Q: What does DFT (r2SCAN) give for TiNbB$_4$ (P6/mmm, #191)?
A: The ρ is 5.75 g cm⁻³, the E$_{hull}$ (compound itself excluded from the hull) is -4 meV/atom, the E$_{coh}$ per atom is 6.93 eV per atom and the D(E$_F$) is 0.23 per eV per atom.

Task: estimate the optB86b-vdW result for Ge$_5$Te$_3$Br$_4$ (Imm2, #44).
Answer: ρ 5.11 g cm⁻³ and E$_{hull}$ (compound itself excluded from the hull) 54 meV/atom

Task: estimate the DFT (r2SCAN) result for Ba$_2$Mn$_2$CuGaP$_4$ (P$\bar{4}$m2, #115).
Answer: ρ 5.11 g cm⁻³, E$_{hull}$ (compound itself excluded from the hull) 23 meV/atom, E$_{coh}$ per atom 3.96 eV per atom and D(E$_F$) 0.05 per eV per atom

Task: estimate the r2SCAN+rVV10 result for BaSeF (C2/m).
Answer: ρ 5.40 g cm⁻³, E$_{hull}$ (compound itself excluded from the hull) -15 meV/atom and E$_{coh}$ per atom 4.89 eV per atom

Task: estimate the r2SCAN+rVV10 result for CsBiO$_2$ (Pbcm, #57).
Answer: ρ 6.50 g cm⁻³, E$_{hull}$ (compound itself excluded from the hull) 43 meV/atom and E$_{coh}$ per atom 3.72 eV per atom

Q: What does DFT (r2SCAN) give for MnCoPt2Al2 (P4/mmm)?
A: The ρ is 11.42 g cm⁻³, the E$_{coh}$ per atom is 5.19 eV per atom and the D(E$_F$) is 0.385 per eV per atom.

Q: What does DFT (r2SCAN) give for Na$_2$AuSb (Cmcm, #63)?
A: The ρ is 5.89 g cm⁻³, the E$_{hull}$ (compound itself excluded from the hull) is -51 meV/atom and the E$_{coh}$ per atom is 2.58 eV per atom.

Q: What does r2SCAN+rVV10 give for Tl$_3$PS$_4$ (P2$_1$, #4) (without spin polarization)?
A: The ρ is 5.96 g cm⁻³ and the E$_{coh}$ per atom is 3.33 eV per atom.
Measurements on Tl3PS4 (K3PS4 type, Pnma) find a density of 6.04 g/cm³ (X-ray density, X-ray diffraction).

Q: What does r2SCAN+rVV10 give for MnS (R-3m)?
A: The ρ is 3.45 g cm⁻³ and the E$_{coh}$ per atom is 4.29 eV per atom.
When MnS (Fm-3m) is measured, the density is 4.05 g/cm³ (298 K) and the cohesive energy is 4.03 eV per atom.

Q: What does DFT (r2SCAN) give for CuZn2BS4 (I-42m)?
A: The ρ is 4.14 g cm⁻³, the E$_{hull}$ (compound itself excluded from the hull) is 20 meV/atom and the E$_{coh}$ per atom is 3.80 eV per atom.

Q: What does r2SCAN+U give for NaScV$_3$O$_5$ (Pmc2$_1$, #26)?
A: The ρ is 4.65 g cm⁻³ and the E$_{hull}$ (compound itself excluded from the hull) is 44 meV/atom.

Q: What does DFT (r2SCAN) give for MnOsO$_4$ (Cmmm, #65)?
A: The ρ is 8.43 g cm⁻³, the E$_{coh}$ per atom is 5.33 eV per atom and the D(E$_F$) is 0.38 per eV per atom.

Task: estimate the DFT (PBEsol) result for Ni2Si (I4/mmm).
Answer: ρ 6.667 g cm⁻³, mean nearest-neighbor separation 2.277 angstrom, unit-cell parameter a 3.624 angstrom, lattice parameter c 5.517 angstrom and mean distance d$_{avg}$ of the 10 nearest atoms from the Ni site 2.488 angstrom
As measured, Ni2Si (orthorhombic, Pnma) has a density of 7.4 g/cm³ (298 K).

Task: estimate the DFT (r2SCAN) result for HfReTc (Imma, #74).
Answer: ρ 15.14 g cm⁻³, E$_{coh}$ per atom 7.10 eV per atom and D(E$_F$) 1.009 per eV per atom

Task: estimate the optB86b-vdW result for HSi$_2$O$_3$Cl (Cm, #8).
Answer: ρ 2.02 g cm⁻³ and E$_{hull}$ (compound itself excluded from the hull) 35 meV/atom

Q: What does DFT (r2SCAN) give for MgSnP$_2$ (Pna2$_1$, #33)?
A: The ρ is 3.40 g cm⁻³, the E$_{hull}$ (compound itself excluded from the hull) is -8 meV/atom and the E$_{coh}$ per atom is 3.35 eV per atom.

Task: estimate the DFT (r2SCAN) result for CsHgBr3 (Pm-3m).
Answer: ρ 5.394 g cm⁻³, mean nearest-neighbor separation 3.037 angstrom, unit-cell parameter a 5.609 angstrom and mean distance d$_{avg}$ of the 6 nearest atoms from the Hg site 2.804 angstrom
In the lab, it shows a = 5.77 Å (perovskite).

Task: estimate the r2SCAN+rVV10 result for W$_2$Mo$_2$O$_{11}$Cl$_2$ (C2, #5).
Answer: ρ 5.08 g cm⁻³ and E$_{coh}$ per atom 5.73 eV per atom

Q: What does r2SCAN+U give for TlVF$_4$ (P2$_1$/m, #11)?
A: The ρ is 5.74 g cm⁻³ and the E$_{hull}$ (compound itself excluded from the hull) is 14 meV/atom.

Task: estimate the DFT (r2SCAN) result for K3SbSe4 (R3c).
Answer: ρ 3.52 g cm⁻³, E$_{hull}$ (compound itself excluded from the hull) -31 meV/atom and E$_{coh}$ per atom 2.93 eV per atom

Task: estimate the DFT (PBEsol) result for InBP$_2$ (P3m1, #156).
Answer: ρ 4.396 g cm⁻³, mean nearest-neighbor separation 2.123 angstrom, unit-cell parameter a 3.601 angstrom, lattice parameter c 6.309 angstrom and mean distance d$_{avg}$ of the 4 nearest atoms from the In site 2.451 angstrom

Q: What does r2SCAN+rVV10 give for KFe$_2$F$_6$ (C2/m, #12)?
A: The ρ is 3.23 g cm⁻³, the E$_{hull}$ (compound itself excluded from the hull) is 4 meV/atom and the E$_{coh}$ per atom is 4.48 eV per atom.

Q: What does r2SCAN+rVV10 give for elpasolite Cs$_2$NaNpCl$_6$?
A: The ρ is 3.87 g cm⁻³ and the E$_{coh}$ per atom is 3.95 eV per atom.

Task: estimate the DFT (r2SCAN) result for YFe$_4$Ge$_2$ (Pnnm, #58).
Answer: ρ 7.20 g cm⁻³, E$_{hull}$ (compound itself excluded from the hull) 42 meV/atom, E$_{coh}$ per atom 4.66 eV per atom and D(E$_F$) 0.47 per eV per atom